Q: What does r2SCAN give for ZnMoN2 (R3m)?
A: The unit cell volume (hexagonal axes) is 494.4 Å³, the number of formula units Z is 12 and the volume per atom is 10.30 Å³.

Q: What does r2SCAN+rVV10 give for MoO3 (Cmcm)?
A: The conventional cell volume (16 atoms) is 196.4 Å³.

Q: What does r2SCAN give for NiK2Cl4 (P4/mmm)?
A: The volume of the unit cell is 199.8 Å³, the number of formula units Z is 1 and the volume per atom is 28.54 Å³.

Task: estimate the PBEsol result for In2NP (P3m1).
Answer: volume of the unit cell 80.48 Å³ and number of atoms in the cell 4

Task: estimate the PET-OMat-S (machine-learned potential) result for Fe10Co12AlIn (C2/m).
Answer: conventional cell volume (48 atoms) 568.5 Å³

Q: What does r2SCAN give for SnGe6C (P3m1)?
A: The volume of the conventional unit cell is 172.0 Å³ and the number of formula units Z is 1.

Task: estimate the MACE-MPA-0 (machine-learned potential) result for SnPb3S3Se (R3m).
Answer: unit cell volume (hexagonal axes) 657.7 Å³ and number of formula units Z 3

Task: estimate the r2SCAN result for Au3SmLi2 (P6_3/mmc).
Answer: unit cell volume (12 atoms) 225.1 Å³